DFT results

AgMg2AlSe4 (I-42m), Mg on Ag's site, in the growth that favours it most by r²SCAN+rVV10 with HSE06 band edges -> ΔH_f (E_F = E_VBM + E_g/2) 0.37 eV
PtNiCu3 (110) surface (Imm2), d_slab = 4.2 Å by HSE06 -> computed band gap 0.0 eV
BaLaAlO4 (P212121) by BSE on r²SCAN -> X-ray linear dichroism (XLD) at the oxygen K edge 1.11 Mb, E_CBM − E_peak for the first O K-edge XANES peak (BSE) -1.0 eV
ZnSn2Se4 (C2) by r²SCAN+rVV10 and r²SCAN (remark: signs depend on the cell's orientation) -> piezoelectric tensor component e14 -0.14 C/m², piezoelectric tensor component e16 -0.17 C/m², piezoelectric tensor component e21 0.03 C/m², piezoelectric tensor component e22 -0.30 C/m², piezoelectric tensor component e23 0.07 C/m², piezoelectric tensor component e25 -0.05 C/m²